DFT results

According to HSE06, chalcopyrite CdSiSb2 has a computed band gap Eg of 0.8 eV.
At the r2SCAN level, SrFe2AsP [#107] shows a largest magnetic moment from the spin density integrated over an atomic sphere of 2.67 μ_B and an energy by which the best altermagnetic configuration is favored over the best non-altermagnetic one of -216 meV per magnetic atom.
According to PBEsol, Al5PAs4 [Imm2] (remark: without LO-TO splitting) has a highest phonon wavenumber at q = 0 (without LO–TO splitting) of 420 cm⁻¹.
At the r2SCAN level, Ti6CrIr5 [#65] shows a ratio of absorption cross-section to particle volume for a small sphere suspended in water at wavelengths of 400 to 700 nm of 10 μm²/μm³ and a ratio of absorption cross-section to particle volume for a small sphere suspended in water at wavelengths of 700 to 1350 nm of 4.0 μm²/μm³.